Computed values

compound	symmetry	functional	remark	net magnetic moment [μB per formula unit]
ytterbium cobalt nickel silicide (YbCoNiSi2)	No. 22	AM05	4f moments left out	0.00
yttrium indium iridium oxide (Y17InIr6O36)	No. 1	r2SCANh	-	0.00
vanadium nitride (V8N)	No. 136	r²SCAN	-	0.00
intermetallic HfAgGa	No. 187	r²SCAN	-	0.00
intermetallic CrPt5	No. 189	PBEsol	other calculations of this phase find no net moment	2.40
intermetallic MnCoRu6	No. 25	r²SCAN	-	0.00
zinc beryllium telluride (ZnBe2Te3)	No. 9	r2SCANh	-	0.00
thallium nickel selenide (TlNi3Se3)	No. 148	r²SCAN	-	0.00
hafnium tin nitride (HfSnN2)	No. 160	r²SCAN	-	0.00
manganous bromide	No. 164	PBE0	in its own antiferromagnetic order	0.00
intermetallic Sc9Co3Ga4	No. 221	r²SCAN	-	1.38
yttrium indium nitride (Y2InN)	No. 63	r²SCAN	-	0.61
palladium ruthenium molybdenum oxide (PdRuMoO6)	No. 15	r²SCAN	-	0.00
Fe3N	P6322	PBEsol+SOC	-	5.76
YCrO3	Pnma	WC	not the ground state	3.0
K2InH2(BH4)	No. 14	r²SCAN	-	0.00
manganese uranium nitride (MnU4N8)	No. 123	r²SCAN	-	0.00
copper dinitrate	No. 26	r2SCAN+U+rVV10	-	0.00
Ti2ON2	No. 1	r2SCANh	-	0.00
hafnium tantalum carbide (HfTaC)	No. 156	r²SCAN	-	0.4
SrYSi4N7	P63mc	r²SCAN	-	0.00
potassium vanadium oxide (KV3O7)	No. 59	r²SCAN	the magnetic order is undecided	2.00
intermetallic MnIr2Ga4	No. 166	PBEsol	-	3.13
tantalum osmium antimonide (TaOsSb)	No. 62	r²SCAN	-	0.00